Simulation summary

At the DFT (r2SCAN) level, Ti₄WSiB₂ in I4/mcm shows a volume of the unit cell of 422.4 Å³ and a number of formula units Z of 4.